Simulation summary

Q: What does PET-MAD-S 1.6 (machine-learned potential) give for TiBaF<sub>6</sub> (Fm-3m, No. 225)?
A: The unit cell volume is 720.4 Å³, the number of formula units Z is 4 and the volume per atom is 22.51 Å³.

Q: What does HSE06 give for Pt<sub>8</sub>V (I4/mmm, No. 139)?
A: The unit cell volume is 266.4 Å³ and the number of formula units Z is 2.

Task: estimate the r2SCAN+rVV10 result for PtCuAgS<sub>2</sub> (Pmm2, No. 25).
Answer: unit cell volume (80 atoms) 1401 Å³

Task: estimate the r2SCAN result for AgAsS<sub>2</sub> (R-3, No. 148).
Answer: unit cell volume (hexagonal axes, 72 atoms) 1591 Å³ and volume per atom 22.10 Å³

Task: estimate the r2SCAN+D3(BJ)-ATM result for CO<sub>2</sub> (P3<sub>1</sub>21, No. 152).
Answer: unit cell volume 63.78 Å³, number of atoms in the cell 9 and volume per atom 7.087 Å³

Q: What does r2SCAN+rVV10 give for Pd<sub>2</sub>Se<sub>3</sub> (R-3m, No. 166)?
A: The unit cell volume (hexagonal axes, 15 atoms) is 284.2 Å³ and the volume per atom is 18.95 Å³.

Task: estimate the MACE-MPA-0 (machine-learned potential) result for SiGeN<sub>2</sub>O (P2<sub>1</sub>, No. 4).
Answer: unit cell volume 132.3 Å³ and number of formula units Z 2

Q: What does r2SCAN+D4 give for Al<sub>4</sub>AgLi<sub>3</sub>O<sub>8</sub> (R-3m, No. 166)?
A: The unit cell volume (hexagonal axes) is 481.2 Å³ and the number of formula units Z is 3.

Task: estimate the r2SCAN+rVV10 result for Ag (P-3m1, No. 164).
Answer: unit cell volume (33 atoms) 584.8 Å³ and volume per atom 17.72 Å³

Q: What does r2SCAN give for CoRhCaP<sub>2</sub> (I-4m2, No. 119)?
A: The unit cell volume (10 atoms) is 150.0 Å³.

Q: What does r2SCAN+rVV10 give for CdBaSiSe<sub>4</sub> (Ama2, No. 40)?
A: The unit cell volume (Z = 4) is 815.6 Å³ and the volume per atom is 29.13 Å³.

Q: What does HSE06 give for Rh<sub>2</sub>CaGe<sub>2</sub> (I4/mmm, No. 139)?
A: The unit cell volume (10 atoms) is 177.7 Å³.

Task: estimate the r2SCAN result for PdSn3P4 (Fmm2).
Answer: unit cell volume 770.7 Å³, number of formula units Z 4 and volume per atom 24.08 Å³

Task: estimate the PBE result for NbLiS<sub>2</sub> (P-6m2, No. 187).
Answer: unit cell volume (16 atoms) 263.1 Å³

Task: estimate the MACE-MPA-0 (machine-learned potential) result for Ag2HgGeTeSSe2 (P1).
Answer: unit cell volume (8 atoms) 226.0 Å³ and volume per atom 28.25 Å³

Q: What does r2SCAN give for Mg<sub>2</sub>NCl (P6<sub>3</sub>/mmc, No. 194)?
A: The unit cell volume (Z = 2) is 110.9 Å³.

Q: What does r2SCAN give for InCo<sub>2</sub>Sc<sub>2</sub> (Immm, No. 71)?
A: The unit cell volume (10 atoms) is 171.2 Å³.

Task: estimate the LDA result for Al<sub>2</sub>LuLaO<sub>6</sub> (R32, No. 155).
Answer: unit cell volume (hexagonal axes) 302.1 Å³ and number of formula units Z 3

Q: What does r2SCAN-L give for B<sub>2</sub>SbAs (Cm, No. 8)?
A: The unit cell volume is 382.2 Å³, the number of atoms in the cell is 24 and the volume per atom is 15.92 Å³.

Q: What does r2SCAN give for Nb3NiC (Cmcm)?
A: The unit cell volume is 283.2 Å³ and the number of formula units Z is 4.

Q: What does PBEsol give for Au<sub>2</sub>Cs<sub>4</sub>PAs (Amm2, No. 38)?
A: The unit cell volume is 546.7 Å³, the number of formula units Z is 2 and the volume per atom is 34.17 Å³.

Task: estimate the rVV10 result for tetradymite Te<sub>2</sub>Bi<sub>2</sub>S.
Answer: unit cell volume (hexagonal axes) 491.9 Å³, number of formula units Z 3 and volume per atom 32.79 Å³

Q: What does r2SCAN give for V<sub>2</sub>Ti<sub>2</sub>O<sub>9</sub> (C2/c, No. 15)?
A: The unit cell volume (52 atoms) is 538.2 Å³ and the volume per atom is 10.35 Å³.

Q: What does PBEsol give for AlInN<sub>2</sub> (Pmn2<sub>1</sub>, No. 31)?
A: The unit cell volume is 101.9 Å³ and the number of formula units Z is 2.